P-type transport in K$_3$Rh(C$_2$O$_4$)$_2$Cl$_2$·4H$_2$O (space group C2/m, no. 12) was studied in r²SCAN+SOC (remark: The holes are so heavy that they may hop rather than move in bands, which the calculation assumes), where its 300 K Seebeck coefficient when doped to 1e+18 carriers per cubic centimeter equals 718 μV K⁻¹, its 300 K Seebeck coefficient when doped to 1e+19 carriers per cubic centimeter equals 519 μV K⁻¹, its 300 K Seebeck coefficient when doped to 1e+20 carriers per cubic centimeter equals 320 μV K⁻¹ and its 300 K Seebeck coefficient when doped to 1e+21 carriers per cubic centimeter equals 112 μV K⁻¹.